Crystal	Symmetry	Case	Functional	Remark	Result	measured
BaYAu$_{2}$Ge$_{2}$ (barium yttrium gold germanide)	P$\bar{3}$m1	-	r2SCAN	-	barium 5d density of states at the Fermi energy per eV per barium atom 0.56; yttrium 4d density of states at the Fermi energy per eV per yttrium atom 0.47; gold 5d density of states at the Fermi energy per eV per gold atom 0.18; germanium 4s density of states at the Fermi energy per eV per germanium atom 0.016; germanium 4p density of states at the Fermi energy per eV per germanium atom 1.00	-
PdPt$_{3}$S$_{4}$ (palladium platinum sulfide)	C2/m	-	optB88-vdW	doubtful: it includes the strain energy of another functional's geometry	enthalpy of formation -0.2 eV/atom	-
MgScRhO4	Imma	-	r2SCAN shifted to the HSE06 gap	-	photon energy hν at the 1 per micron onset of direct absorption 3.64 eV; computed energy difference ΔE (absorption onset minus band gap) 0.78 eV; photon energy hν at the 10 per micron onset of direct absorption 4.19 eV; α at 589 nm (direct transitions only) 0.00 per μm; ideal solar cell efficiency for a 0.5 μm thick absorber with direct absorption only 0.8 %	-
CsCrAs (cesium chromium arsenide)	P4/nmm	-	r2SCAN	-	bulk elastic modulus 19 GPa	-
PdGeRuO$_{6}$	P4$_{2}$nm	-	r2SCAN	-	hull distance 26 meV/atom; crystal binding energy relative to isolated atoms 4.63 eV/atom; density 6.80 g/cm3	-
SrAlSi (strontium aluminum silicide)	P$\bar{6}$m2	-	r2SCAN	-	electric field gradient V$_{zz}$ at Sr 1.24 ×10²¹ V/m²; Sr quadrupolar asymmetry parameter η$_{Q}$ 0.00; abs(C$_{Q}$) for Sr 9.14 MHz; position of the highest-frequency peak in the strontium NQR spectrum 1.52 MHz; electric field gradient V$_{zz}$ at Al 0.65 ×10²¹ V/m²; Al quadrupolar asymmetry parameter η$_{Q}$ 0.00	-
Ba6Ni5O15	R32	O 1s core level	r2SCAN+U	-	binding energy E$_{B}$ (E$_{VBM}$ = 0) 528.01 eV	-
K$_{2}$Mn$_{3}$S$_{4}$ (potassium manganese sulfide)	P2/c	-	r2SCAN	-	bulk elastic modulus 29 GPa	-
Ca3Zn3Te2O12	Ia-3d	-	r2SCAN	-	maximum phonon frequency 757 cm^-1; arithmetic mean of the phonon frequencies 360 cm^-1; Debye temperature from the mean lattice vibrational frequency 690 K; maximum phonon gap 39 cm^-1; vibrational zero-point energy 66.9 meV/atom; constant-volume specific heat capacity at 298 K 0.499 J/(g K)	-
ordered SrPt$_{2}$Ge$_{1.5}$Si$_{0.5}$	P$\bar{4}$m2	-	r2SCAN	-	computed band gap E$_{g}$ 0.0 eV	-
KPuIrO$_{6}$ (potassium plutonium iridium oxide)	Imma	-	r2SCAN+U	-	site-projected magnetic moment of Pu 2.32 Bohr magnetons; site-projected magnetic moment of Ir -0.57 Bohr magnetons	-
MgScGa$_{6}$ intermetallic	P4/mmm	substitutional Pb on the Ga site (site 1 of 2), 1 in every 24 substituted	r2SCAN	-	substitution energy 0.8 eV	-
fcc Au(100)/cubic CoSi(100)	-	-	r2SCAN+rVV10	-	separation work 2.56 J m⁻²; minimum atom–atom distance between film and substrate 2.37 angstrom; Φ(Au) − Φ(CoSi) 0.521 eV	-
potassium difluorophosphate (KPO$_{2}$F$_{2}$)	Pnma	(001) surface plane, top layer 2 F, then K	r2SCAN	-	shift of the outer F atoms toward the vacuum, relative to the slab midplane 0.10 angstrom	-
BiMgO3	P21/c	-	r2SCAN	-	enthalpy of formation -1.7 eV/atom	-
LaTaRh$_{2}$Sb$_{2}$ (lanthanum tantalum rhodium antimonide)	Pmn2$_{1}$	-	r2SCAN	-	average volume per atom 23 Å³/atom	-
RbCuHfSe2S	Cmcm	-	r2SCAN	-	avg. Bader charge (Rb) 0.82 e; avg. Bader charge (Cu) 0.40 e; avg. Bader charge (Hf) 2.14 e; avg. Bader charge (Se) -1.10 e; avg. Bader charge (S) -1.16 e	-
YSc4S5	Immm	-	r2SCAN	-	stiffness matrix element C$_{44}$ 35.0 GPa; stiffness matrix element C$_{55}$ 109 GPa; stiffness matrix element C$_{66}$ 35.8 GPa	-
Sr$_{4}$SbTe$_{2}$Cl (100) surface	I4/mmm	slab thickness = 16.3 Å	r2SCAN	-	surface electron affinity χ 2.3 eV	-
Ba2ZnAs2	Ibam	-	r2SCAN+rVV10, for its lowest face	-	surface energy γ 0.47 J m⁻²; surface ionisation potential (IP) of the facet 2.77 eV	-
C$_{10}$H$_{4}$ClMnO$_{4}$S	P$\bar{1}$	-	r2SCAN+rVV10	-	abs(C$_{Q}$) for S 25.8 MHz; position of the highest-frequency peak in the sulfur NQR spectrum 14.1 MHz; electric field gradient V$_{zz}$ at Cl 34.7 ×10²¹ V/m²; Cl quadrupolar asymmetry parameter η$_{Q}$ 0.14; abs(C$_{Q}$) for Cl 68.5 MHz; position of the highest-frequency peak in the chlorine NQR spectrum 34.3 MHz	-
alpha-aluminum oxide	R$\bar{3}$c	-	r2SCAN+D3	-	enthalpy of formation -3.4 eV/atom	formation enthalpy = -1675.7 kJ/mol (rhombohedral, 298 K)
cesium manganese iodide (CsMnI$_{3}$)	P6$_{3}$/mmc	(11$\bar{2}$0) surface plane, top layer half a layer of I, then CsMnI	r2SCAN+U+rVV10	-	filled surface-state position with respect to the VB maximum 0.19 eV; scalar surface stress ½ Tr f (positive if tensile) -0.1 N/m	-
NaCuHgSiSSe$_{3}$	P1	-	r2SCAN	without LO-TO splitting	maximum zone-center phonon frequency (no LO-TO splitting) 485 cm^-1	-
ScOCl	Pmmn	Mg on Sc's site	r2SCAN+rVV10 with HSE06 band edges	further charges may be stable	ZPL energy for electron capture by the 0 charge state 4.72 eV; lattice relaxation energy for electron capture by the 0 charge state 1.03 eV; mean phonon energy ħω for electron capture at q = 0 35 meV; HR factor S, lower limit (e⁻ capture, charge state 0) 29.3; classical NMP barrier (e⁻ capture, initial charge state 0) 3.31 eV; photoluminescence peak energy for radiative recombination of a conduction-band electron with the defect in charge state 0 3.69 eV	-
Ca$_{2}$Ir$_{3}$Sn$_{5}$ intermetallic	Cmc2$_{1}$	-	r2SCAN	-	average volume per atom 21 Å³/atom	-
TiMn2GeC	Cmcm	double counting: fixed, bands: r2scan, kelvin: 600	r2SCAN+DMFT at 600 K with a fixed double counting	-	relative DMFT spectral weight of the magnetic ions at the poorer gap edge (taken as 0 for no gap or a gap set by a wide band) 0.00 %	-
Pd6SnAs	P4/mmm	-	r2SCAN	-	D(E$_{F}$) with spin-orbit interaction 0.47 per eV per atom	-
tetragonal NbAs(103)/orthorhombic ThSe$_{2}$(001)	-	-	r2SCAN+rVV10	this method failed a lab check: work of separation	separation work 1.08 J m⁻²	-
ordered Zn$_{0.8}$Cd$_{0.2}$S$_{0.6}$Se$_{0.4}$	I4mm	-	SevenNet-0 (machine-learned potential)	-	bulk elastic modulus 63 GPa	-
MgGa$_{2}$GeN$_{4}$	I$\bar{4}$2m	-	HSE06	-	lowest optical-branch frequency at the BZ center (negative for an imaginary mode) 211.3 cm^-1	-
Ir$_{3}$In$_{2}$Al intermetallic	P4/mmm	+2.4% isotropic strain within the (001) plane	HSE06	-	density of states within about 0.2 eV of the Fermi energy 0.258 states/eV per atom; energy difference ΔE with respect to the unstrained lattice 14.25 meV/atom; average in-plane stress (tensile positive) 5.582 GPa	-